Calculations on SiC (space group P63/mmc) with PBEsol yield a unit cell volume of 33.40 Å³, a number of atoms in the cell of 4 and a volume per atom of 8.349 Å³.